Simulation summary

Ca2Pt4InSn3 (space group P-4m2) | r²SCAN | N(E_F) with SOC: 0.47 per eV per atom
Yb2KCsP2 (space group P4mm) | r2SCAN+rVV10 | N(E_F) with SOC: 0.79 per eV per atom
ScPtP (space group Pnma) | r²SCAN | N(E_F) with SOC: 0.05 per eV per atom | cohesive energy per atom with spin-orbit coupling (SOC): 5.52 eV per atom
Mg3Ga3Sn (space group Cmmm) | r²SCAN | N(E_F) with SOC: 0.30 per eV per atom
Au2Ca3Ba (space group C2/m) | r²SCAN | N(E_F) with SOC: 0.67 per eV per atom
PtPdSr4 (space group P4/mmm) | r²SCAN | N(E_F) with SOC: 0.11 per eV per atom
Zn4AuBa5 (space group P4/mmm) | r²SCAN | N(E_F) with SOC: 0.85 per eV per atom
Al3Au4Sc (space group R-3m) | r²SCAN | N(E_F) with SOC: 0.36 per eV per atom
HfCo2Te3 (space group P21/m) | r2SCAN+rVV10 | N(E_F) with SOC: 0.35 per eV per atom
ScDySb (space group P4/nmm) | r2SCAN+rVV10 (remark: 4f levels left out) | N(E_F) with SOC: 0.63 per eV per atom
Zn5IrLa6 (space group Cmmm) | r²SCAN | N(E_F) with SOC: 0.73 per eV per atom | cohesive energy per atom with spin-orbit coupling (SOC): 3.48 eV per atom
Ta3In2Se6 (space group R32) | r²SCAN | N(E_F) with SOC: 0.29 per eV per atom
Nb4Ta2Si5 (space group Ibam) | r²SCAN | N(E_F) with SOC: 0.45 per eV per atom | cohesive energy per atom with spin-orbit coupling (SOC): 6.40 eV per atom
ZrHf6Mg (space group Amm2) | r²SCAN | N(E_F) with SOC: 0.62 per eV per atom | cohesive energy per atom with spin-orbit coupling (SOC): 5.38 eV per atom
Ta8Cr3O24 (space group Imm2) | r2SCAN+U | N(E_F) with SOC: 0.08 per eV per atom
BiAg2Ca8 (space group C2/m) | r²SCAN | N(E_F) with SOC: 0.61 per eV per atom